Simulation summary

- tetragonal Mn2B (space group I4/mcm), uniaxial strain ε = -3% along [100]: DFT-LDA density of states within about 0.2 eV of the Fermi energy 0.845 states/eV per atom
- CuAu2TaTe4 (space group P-42m): r²SCAN+rVV10 crystal density 8.40 g/cm³, decomposition energy (negative if stable) 0 meV per atom, E_coh per atom 4.00 eV/atom